DFT results

formula	symmetry	functional	result
Nb₂CSe₂	#166	rev-vdW-DF2	cell volume (hexagonal axes, Z = 3) 261.0 Å³
CaTi₅O₁₁	#62	DFT (r2SCAN)	cell volume (Z = 4) 807.2 Å³
MnAuLi	#107	PET-OMat-S (machine-learned potential)	volume of the unit cell 94.01 Å³; number of formula units Z 2
Tl₂CoI₄	#11	r²SCAN+U+rVV10	unit cell volume 540.7 Å³; number of formula units Z 2
Sn2Cd2SSe3	R3m	SevenNet-l3i5 (machine-learned potential)	cell volume (hexagonal axes) 599.9 Å³; number of formula units Z 3; volume per atom 25.00 Å³
thallium aluminum molybdate (TlAlMo₂O₈)	#164	SevenNet-l3i5 (machine-learned potential)	volume of the unit cell (12 atoms) 211.9 Å³
Fe₄Pd₃Ni	#12	SevenNet-0 (machine-learned potential)	volume of the conventional unit cell 206.3 Å³; number of atoms in the cell 16
HfCuZn₂	#216	DFT (r2SCAN)	volume of the unit cell (Z = 4) 238.4 Å³
KBiSeTe	#160	hybrid DFT (HSE06)	cell volume V (hexagonal axes, 12 atoms) 404.6 Å³; volume per atom 33.71 Å³
LuScTi₄Ni₈Pd₁₀	#123	DFT (r2SCAN)	volume of the conventional unit cell (Z = 1) 329.8 Å³; volume per atom 13.74 Å³
Ti₂MoPt	#123	DFT-PBEsol	cell volume V 60.97 Å³; number of formula units Z 1; volume per atom 15.24 Å³
sodium tetrachloropalladate(II) (Na₂PdCl₄)	#130	DFT (r2SCAN)	unit cell volume (28 atoms) 685.4 Å³
CaEuAuBi	#216	r²SCAN+rVV10	cell volume 443.4 Å³; number of atoms in the cell 16; volume per atom 27.71 Å³
Zn4GeSiO8	I-4	DFT-PBEsol	cell volume 328.3 Å³; number of formula units Z 2; volume per atom 11.73 Å³
Sc₈C₃O₃N	#166	DFT (r2SCAN)	volume of the conventional unit cell (hexagonal axes, Z = 3) 571.5 Å³; volume per atom 12.70 Å³
YAgCuPb	F-43m	DFT (LDA)	volume of the conventional unit cell (Z = 4) 308.4 Å³
kagome metal CsTi₃Bi₅	-	DFT (r2SCAN)	unit cell volume 284.3 Å³; number of atoms in the cell 9; volume per atom 31.59 Å³
Cs₃RbAu₄O₄	#44	DFT-PBEsol	unit cell volume 612.1 Å³; number of formula units Z 2
Zr₃ON₃	#217	DFT (r2SCAN)	cell volume V (Z = 8) 770.0 Å³
Rb₂CuVS₄	#70	revPBE+D3	volume of the conventional unit cell 1641 Å³; number of atoms in the cell 64
Ca₃LaCr₂Ti₂O₁₂	#1	hybrid DFT (HSE06)	unit cell volume 222.2 Å³; number of atoms in the cell 20; volume per atom 11.11 Å³
Ba₆HfO₈	#225	DFT-PBEsol	unit cell volume (Z = 4) 1212 Å³; volume per atom 20.20 Å³
YMnGe	#62	DFT-PBE	conventional cell volume (Z = 4) 232.8 Å³
Sc₂SbSe	#187	DFT-PBEsol	cell volume V 89.99 Å³; number of formula units Z 1
SnSi2O6	C2	MACE-MPA-0 (machine-learned potential)	cell volume V (18 atoms) 268.1 Å³
Na₂In₃Cl₅	#12	PET-MAD-S 1.6 (machine-learned potential)	cell volume 548.6 Å³; number of formula units Z 2
Ag₂CdSiTe₃Se	#8	r²SCAN+rVV10	unit cell volume 470.7 Å³; number of formula units Z 2; volume per atom 29.42 Å³
Mn₃Pd₄Pb	#123	DFT (r2SCAN)	volume of the conventional unit cell 127.8 Å³; number of atoms in the cell 8
lithium indium oxide (LiInO₂)	#166	DFT (r2SCAN)	unit cell volume (hexagonal axes) 130.7 Å³; number of atoms in the cell 12
BaSrZrTiO6	P42/mmc	MACE-MPA-0 (machine-learned potential)	unit cell volume 276.7 Å³; number of formula units Z 2
Sn2SbAuTe5	P3m1	DFT-PBEsol	unit cell volume 258.1 Å³; number of formula units Z 1
AlB4NP4	R3m	PET-OMat-S (machine-learned potential)	cell volume (hexagonal axes, 30 atoms) 355.6 Å³; volume per atom 11.85 Å³